compound  space group  system  method  result
C6H5BrN2  P-1  -  r2SCAN+D3(BJ)  compression modulus 11 GPa
VFe$_2$Si  Fm-3m, No. 225  (100) slab, terminated by half a layer of VSi over 2 Fe  r2SCAN  site-projected magnetic moment of the outermost Fe atoms 2.54 μ_B
In$_3$AlAsSb$_3$  Cm, No. 8  -  MACE-MPA-0 (machine-learned potential)  volume 32.7 Å^3/atom
In2Ga2AlAs5  R3m  -  PET-MAD-S 1.6 (machine-learned potential)  frequency of the lowest Γ-point optical mode (negative values denote imaginary frequencies) 35.43 cm^-1